Simulation summary

HSE06 predicts that orthorhombic CsRbNa2Ti2O6 (Amm2, No. 38) (remark: doubtful: the cell and its end members may not have kept one structure) has an energy of mixing from CsNaTiO3 and RbNaTiO3 in the Cmcm structure of 2.616 meV/atom.